compound & symmetry & system & method & remark & result \\
\hline
Nb2 Si1 Te4 & P21/c & Br-on-Te substitution (BrTe), Wyckoff 4e, x = 0.12, y = 0.73, z = 0.88 & r²SCAN+rVV10 with HSE06 band edges & - & (0/1+) charge transition level above the VBM 0.24 eV; (0/1+) charge transition level below the CBM 0.14 eV \\
Gd2FeCoSi2 & P-4m2 & - & r2SCAN & - & ωp 3.15 eV; Fermi-surface rms average of vF 3.16 ×10⁵ m/s; ρλ 16.4 ×10⁻¹⁶ Ω m²; lowest plasma frequency ωp 2.48 eV; highest plasma frequency ωp in any direction 3.44 eV; resistivity scaling figure of merit ρλ for the best axis 14.0 ×10⁻¹⁶ Ω m² \\
potassium fluoroboratoberyllate (KBe2(BO3)F2) & R32 & - & r2SCAN & - & highest phonon frequency ω_max 1424 cm-1; zone-center wavenumber νLO of the highest longitudinal mode 1412 cm-1; mean phonon frequency 527 cm-1; θD (from mean phonon frequency) 1011 K; width of the largest phonon bandgap 240 cm-1; zero-point energy 98.1 meV/atom \\
Ba1 Mg2 Sb2 & P-3m1 & - & r2SCAN & - & calculated lowest direct band-gap energy E_dir 1.962 eV \\
tetragonal BaTe2(112) contacted by tetragonal MoO2(100) & - & - & r²SCAN+rVV10 with HSE06 band edges & this method failed a lab check: a barrier's change between two metals on one substrate & n-type SBH 0.962 eV; p-type SBH 0.117 eV \\
Sb4 Zr5 & P63/mcm & - & r2SCAN & - & formation energy per atom -0.78 eV atom⁻¹ \\
TlBaAsS4 & P21/m & at 300 K & r²SCAN+rVV10 & - & frequency at 50% cumulative lattice thermal conductivity 21 cm-1; frequency at 90% cumulative lattice thermal conductivity 206 cm-1 \\
Dy1 K3 O7 Si2 & P63/mcm & 300 K & r2SCAN & - & 50% thermal conductivity accumulation frequency at 100 nm grain size 55 cm-1; 90% thermal conductivity accumulation frequency at 100 nm grain size 325 cm-1 \\